Computed values

## Nb2Ga3Ge (C2/m)
DFT-r2SCAN results
mean imaginary part of the interband dielectric function from 800 to 2500 nm: 39